r2SCAN+U predicts that monoclinic CuWO<sub>3</sub>F<sub>2</sub> (P2<sub>1</sub>/m) (remark: without scattering by spins) has a r2SCAN+U phonon thermal conductivity in the a direction at 300 K from Boltzmann transport theory of 3.82 W/mK, a lattice thermal conductivity along the b axis at 300 K (BTE, r2SCAN+U) of 2.23 W/mK, a c-axis lattice thermal conductivity at 300 K from the Boltzmann transport equation with r2SCAN+U of 3.85 W/mK, a r2SCAN+U Boltzmann-transport lattice thermal conductivity κ<sub>l</sub> along the highest-κ direction at 300 K of 4.45 W/mK and a directionally averaged isotopically pure lattice thermal conductivity κ<sub>lat</sub> at 300 K from the Boltzmann transport equation with r²SCAN+U of 3.15 W/mK.